First-principles data

Q: What does r²SCAN give for GaZn₅Ag₄ (P4/mmm, tetragonal)?
A: The average volume per atom is 15.7 Å³/atom.

Task: estimate the HSEsol result for GaHg₂CuTe₄ (I4̄2m, tetragonal).
Answer: average volume per atom 30.1 Å³/atom

Q: What does r²SCAN give for Mo₃Ta₂Mg₂Si₂N₁₀ (R3m, rhombohedral)?
A: The average volume per atom is 10.3 Å³/atom.

Task: estimate the HSE06+D3(BJ) result for C₁₀H₆Br₂AgAt₄N₂ (P1̄, triclinic) (at 1 GPa).
Answer: average volume per atom 17.1 Å³/atom

Q: What does PET-OMat-S (machine-learned potential) give for GaZnNi₄Hf₂ (P3̄m1, trigonal)?
A: The average volume per atom is 14.4 Å³/atom.

Q: What does GGA-PBEsol give for ordered CdS₀.₈Se₀.₂ (Cm, monoclinic) (+4.5% uniaxial deformation along [010])?
A: The average volume per atom is 25.6 Å³/atom.

Task: estimate the GGA-PBEsol result for RhIn2 (I4/mcm).
Answer: average volume per atom 19.5 Å³/atom

Q: What does mBEEF give for MoAg (R-3m)?
A: The average volume per atom is 16.0 Å³/atom.

Q: What does r²SCAN give for La2BiO2 (Ibam)?
A: The average volume per atom is 23.9 Å³/atom.

Task: estimate the r²SCAN result for CmZnAl₃ (I4mm, tetragonal).
Answer: average volume per atom 19.1 Å³/atom

Task: estimate the PET-OMat-S (machine-learned potential) result for Al₃Ga₅Sb₄As₄ (Amm2, orthorhombic) (-3% uniaxial deformation along [100]).
Answer: average volume per atom 26.4 Å³/atom

Task: estimate the r²SCAN result for Pt₄Rh₅ (I4/mmm, tetragonal).
Answer: average volume per atom 14.4 Å³/atom